Simulation summary

With r²SCAN, we obtain for Sc4CoAl (space group F-43m) an energy above hull of 13 meV/atom, a cohesive energy of 4.35 eV/atom, a states at Fermi level of 0.68 per eV per atom, an unenhanced Sommerfeld coefficient of 9.66 mJ/(mol K²) and a density of 3.69 g/cm³.
Calculations on Na3Sr(BO3)2 (space group P-3m1) with r²SCAN yield an energy above hull of 112 meV/atom, a cohesive energy of 5.18 eV/atom, a states at Fermi level of 0.34 per eV per atom, an unenhanced Sommerfeld coefficient of 9.6 mJ/(mol K²) and a density of 2.75 g/cm³.
Calculations on Tl2EuP2S7 (space group P-1) with r2SCAN+rVV10 yield an energy above hull of 1 meV/atom, a cohesive energy of 3.78 eV/atom, a states at Fermi level of 0.35 per eV per atom, an unenhanced Sommerfeld coefficient of 10.0 mJ/(mol K²), a density of 4.73 g/cm³ and a formation energy with spin-orbit coupling of -0.779 eV/atom.
With r²SCAN, we obtain for Mg2Pd5Zn5 (space group C2/m) an energy above hull of 73 meV/atom, a cohesive energy of 3.11 eV/atom, a states at Fermi level of 0.27 per eV per atom, an unenhanced Sommerfeld coefficient of 7.8 mJ/(mol K²) and a density of 8.50 g/cm³.